Simulation summary

| crystal | symmetry | method | remark | result |
|---|---|---|---|---|
| Cu4Au5Ga | P4/mmm | r²SCAN | - | energy above hull 41 meV/atom; cohesive energy 3.60 eV/atom; states at Fermi level 0.29 per eV per atom; unenhanced Sommerfeld coefficient 6.9 mJ/(mol K²); density 14.54 g/cm³; formation energy with spin-orbit coupling -0.055 eV/atom |
| CrFeAl4 | P4/mmm | r²SCAN | - | energy above hull 45 meV/atom; cohesive energy 3.94 eV/atom; states at Fermi level 0.10 per eV per atom; unenhanced Sommerfeld coefficient 1.44 mJ/(mol K²); density 4.48 g/cm³ |
| WNi2Rh | Pnma | r²SCAN | - | energy above hull 0.0 meV/atom; cohesive energy 5.83 eV/atom; states at Fermi level 0.63 per eV per atom; unenhanced Sommerfeld coefficient 5.92 mJ/(mol K²); density 13.45 g/cm³; formation energy with spin-orbit coupling -0.143 eV/atom |
| CuCd2InS4 | I-42m | r²SCAN | - | isochoric heat capacity (50 K) 66.4 J/(mol K); isochoric heat capacity (100 K) 118.4 J/(mol K); isochoric heat capacity (200 K) 168.8 J/(mol K); isochoric heat capacity (298 K) 184.0 J/(mol K); isochoric heat capacity (600 K) 195.2 J/(mol K); isochoric heat capacity (1000 K) 198.4 J/(mol K) |
| Er2Hf2O7 | Fd-3m | r2SCAN, harmonic | - | ratio of the lowest phonon gap's upper edge to its lower (1 if there is no gap) by r2SCAN 1.08; zero-point energy by r2SCAN 59.5 meV per atom; vibrational entropy at 298 K by r2SCAN 267 J/(mol K) |
| HoRu2B2 | Fddd | r2SCAN, harmonic | - | ratio of the lowest phonon gap's upper edge to its lower (1 if there is no gap) by r2SCAN 1.08; zero-point energy by r2SCAN 57.7 meV per atom; vibrational entropy at 298 K by r2SCAN 127.5 J/(mol K) |
| Hf2Ti3Fe2 | C2/m | r²SCAN | - | energy above hull 99 meV/atom; cohesive energy 5.19 eV/atom; states at Fermi level 0.99 per eV per atom; unenhanced Sommerfeld coefficient 16.31 mJ/(mol K²); density 8.74 g/cm³; formation energy with spin-orbit coupling -0.040 eV/atom |
| amorphous Ge35Sb24Te29S12 | - | r2SCAN+rVV10 | a learned potential made the glass | vibrational entropy at 300 K 5.18 k_B per atom; zero-point energy 24.0 meV/atom |